SG4 gives Ba4Ag (Pm-3m, No. 221) a density of states within about 0.2 eV of the Fermi level of 1.093 states/eV per atom.